Crystal  Symmetry  Theory  Cell volume V (Z = 2) [Å³]
orthorhombic Cs2Cu2VTe4  C222, no. 21  r2SCAN+rVV10  570.4